| formula | space group | functional | result |
|---|---|---|---|
| Pt4Ag5 | I4/mmm | PET-OMAD-S (machine-learned potential) | conventional cell volume (18 atoms) 284.2 Å³; volume per atom 15.79 Å³ |
| InVO4 | I4_1/a | PET-MAD-S 1.6 (machine-learned potential) | conventional cell volume 263.5 Å³; number of atoms in the cell 24; volume per atom 10.98 Å³ |
| BaCo2Si | Pmmn | r2SCAN | conventional cell volume (8 atoms) 166.7 Å³; volume per atom 20.83 Å³ |
| coesite (SiO2) | C2/c | r2SCAN | conventional cell volume 549.9 Å³; number of formula units Z 16 |